DFT results

| Compound | Space group | Case | Functional | Remark | Result |
|---|---|---|---|---|---|
| Mg3Au4In intermetallic | P4/mmm | - | DFT (r2SCAN) | - | interband ε_2 at 0.5 eV 79; interband ε_2 at 0.75 eV 44; interband ε_2 at 1 eV 30; interband ε_2 at 1.25 eV 36; interband ε_2 at 1.5 eV 39; interband ε_2 at 2 eV 16 |
| Ti2Fe2Ir2AlGa | P-4m2 | 2 + 2 superlattice | rMS-RPBEl | - | volume per atom 13.3 Å³ per atom |
| GaAl4AsSb4 | R3m | +1.5% biaxial strain in the (0001) plane | DFT (r2SCAN) | - | minimum optical phonon frequency ω_min at the Γ point (imaginary modes negative) 39.94 cm^-1 |
| Mg14ZnAlO16 (magnesium zinc aluminum oxide) | Pmmm | - | DFT (r2SCAN) | - | fraction of daylight transmitted by a 10-nm-thick film 91 %; hyperbolic bandwidth 1.14 eV; avg. Im ε_inter for λ from 800 to 2500 nm 0.15 |
| monolayer h-BN/As(0001) | - | - | r²SCAN+rVV10 | - | ideal work of separation (unrelaxed) 0.238 J/m^2; vertical distance between the monolayer and the surface 3.619 angstrom; WF of the contact 4.381 eV; vacuum level with the sheet relative to that without it -0.172 eV |
| C14H18N12NiO8 | P-1 | - | r²SCAN+rVV10 | - | hole mass 17° off [1−1−1] 30 m_0 |
| C13H17BrO3 | P2_1 | - | r²SCAN+rVV10 | - | occupation n_2p per C atom 2.8; carbon 2p band centre (filled states only, valence band top at zero) -5.00 eV; occupation n_1s per H atom 0.6; hydrogen 1s band centre (filled states only, valence band top at zero) -5.62 eV; occupation n_2p per O atom 4.7; oxygen 2p band centre (filled states only, valence band top at zero) -4.39 eV |
| Li3SmSb2 (lithium samarium antimonide) | P-3m1 | substitutional Yb on the Sm site (Yb(Sm)), in the growth that favours it most | r²SCAN with HSE06 band edges | further charges may be stable; Its formation energy is below zero at every Fermi level, so either the crystal takes up this defect in bulk, or a competing phase that would limit it isn't listed | ΔH_f (E_F = E_VBM + E_g/2) -0.19 eV |